DFT results

Calculations on Cl3MnO (#136) with DFT-HSE06 yield a calculated least direct gap of 0.64 eV.

Calculations on La2Ir3AuGe4 (P-4m2) with DFT-HSE06 yield a calculated band gap of 0.00 eV.

With DFT-r2SCAN, we obtain for the (001) As2CaPd2 surface (#139) (terminated by a half layer of Ca, with As beneath) an outer atoms move out from slab middle (Ca) of -0.45 Å.

Calculations on NiVTe (P-3m1) with DFT-r2SCAN yield a mean spins with what they induce (V) of 1.46 μB.

Calculations on Br2F4KV (#12) with DFT-r2SCAN yield a r2SCAN gap without the coupling of 1.04 eV.

With DFT-HSE06, we obtain for Co4MoTi5 (#123) a volume of 13.4 Å³/atom.

With DFT-HSE06, we obtain for a neutral Ba monovacancy (site 2 of 2) in Ba2CuNi (#160) (supercell size: 28 atoms) a density of states within about 0.4 eV of the Fermi level of 0.596 states/eV per atom.

Calculations on Hf2Mn3Co (R-3m) with DFT-r2SCAN (remark: metallic, and in good metals electrons carry most of the heat) yield a bulk over shear modulus of 1.38, a longitudinal sound speed of 4.75 km/s, a transverse sound speed of 2.89 km/s, a mean sound speed of 3.19 km/s, a Debye temperature of 382 K and a minimum lattice thermal conductivity of 0.95 W/(m K).

Calculations on Bi (Im-3m) with Meep, on r2SCAN yield a contrast of the mask's dense lines of 92.6 % and a mask's difference in best focus between two pitches of 17.3 nm.

With DFT-r2SCAN, we obtain for GaNiPtY (#186) a field gradient Vzz (Ga) of 9.74 ×10²¹ V/m², a field gradient's asymmetry (Ga) of 0.00, a quadrupole coupling size (Ga) of 40.3 MHz and a highest NQR line (Ga) of 20.1 MHz.

With DFT-HSE06, we obtain for AlCuSe4Si (#82) a calculated band gap of 2.14 eV.

Calculations on Gd7Mo12O48Tm (#8) with DFT-r2SCAN yield a density of 4.52 g/cm³ and an energy above competing phases of 10 meV/atom.

Calculations on Si incorporated on the As sublattice in As4Ca3Ge2 (#14) (crystallographic site 4e, x/a = 0.49, y/b = 0.2, z/c = 0.77) with r2SCAN with HSE06 band edges yield a zero phonon line (electron capture at charge 0) of 0.95 eV, a relaxation energy (electron capture at charge 0) of 0.23 eV, a mean phonon energy (electron capture at charge 0) of 24 meV, a lower bound on the Huang Rhys factor (electron capture at charge 0) of 9.8, a classical barrier to nonradiative capture (electron capture at charge 0) of 0.55 eV and an emission peak if radiative (electron capture at charge 0) of 0.72 eV.

Calculations on Sr incorporated on the Ag sublattice in Ag2AsO6V (#2) (on the 2i (0.31, 0.6, 0.65) site) with DFT-HSE06 (remark: further charges may be stable) yield a transition level above valence band (+1/0) of 1.98 eV and a transition level below conduction band (+1/0) of 0.92 eV.

Calculations on BaSSeSr (#160) with r2SCAN+rVV10 and r2SCAN yield a strongest infrared line of 170 cm-1, a strongest infrared line's intensity of 519 km/mol, a total infrared intensity of 1123 km/mol and a highest polar longitudinal frequency of 253 cm-1.

Calculations on ordered Ga0.5Al0.5Sb (#160) with r2SCAN+rVV10 yield a shear modulus of 33.4 GPa, a Young's modulus of 83.6 GPa, a Poisson ratio of 0.25, a density of 4.90 g/cm³, a hydrostatic bulk modulus of 56.6 GPa and a universal anisotropy index of 0.44.